Simulation summary

Task: estimate the r2SCAN result for BaSrIn2 (P4/mmm).
Answer: interband ε2 (3 eV) 5.7 and interband ε2 (5 eV) 3.6

Q: What does r2SCAN give for Ba2MnZn2As2O2 (I4/mmm) (spins alternating (101) planes)?
A: The density of states within about 0.4 eV of the Fermi level is 0.080 states/eV per atom and the largest spin moment on one atom is 4.321 μB.

Task: estimate the rVV10 result for C3H9In (P42/n, tetragonal) (under 4.5 GPa).
Answer: change in volume -18.87 %

Q: What does r²SCAN+U shifted to the HSE06 gap give for Ni(VO)2(PO4)2 (P21/c, monoclinic)?
A: The refractive index at 589 nm (along b) is 1.86, the refractive index at 589 nm (at 16° from a) is 1.87 and the refractive index at 589 nm (at 16° from c) is 2.11.

Task: estimate the PBEsol result for Mn2AlGaN (P4/mmm, tetragonal).
Answer: magnetic moment 0.9 μB per atom

Q: What does r2SCAN give for Nb3Ni3C (Fd-3m)?
A: The electrons per atom (filled shells, Nb 4d) is 4.2, the band centre from the Fermi level (filled shells, Nb 4d) is -2.97 eV, the electrons per atom (filled shells, Ni 3d) is 8.8, the band centre from the Fermi level (filled shells, Ni 3d) is -2.24 eV, the electrons per atom (filled shells, C 2p) is 3.2 and the band centre from the Fermi level (filled shells, C 2p) is -4.54 eV.

Q: What does r2SCAN give for La3Ni2PdSn3 (P-62m)?
A: The volume is 23 Å³ per atom.

Task: estimate the r²SCAN+rVV10 result for NaAg2SbS4 (I-42m, tetragonal).
Answer: formation energy -0.4 eV per atom

Q: What does r²SCAN with HSE06 band edges give for a diplatinum silicide/silicon(110) Schottky contact, with interfacial Be (remark: this method failed its lab check)?
A: The electron barrier is 0.78 eV and the hole barrier is 0.34 eV.

Task: estimate the r2SCAN result for NaSr2AlP3 (C2/m, monoclinic) (absolute temperature 300 K).
Answer: median free path (heat carriers) 30 nm, median speed (heat carriers) 2.8 km/s and median lifetime (heat carriers) 11 ps

Q: What does r2SCAN give for Sr7Al2Ti4V2As2O17 (I4/mmm, tetragonal)?
A: The density is 5.16 g/cm³, the energy above competing phases is 15 meV/atom and the cohesive energy is 6.01 eV/atom.

Q: What does r2SCAN give for ZnIrSbO6 (P42nm)?
A: The electron density of states mass is 7.1 m_e, the effective density of conduction states at 300 K is 4.7e+20 per cm³, the distance to the next conduction band of its spin is 0.00 eV, the hole mass is 1.9 m_e, the hole density of states mass is 5.9 m_e and the effective density of valence states at 300 K is 3.6e+20 per cm³.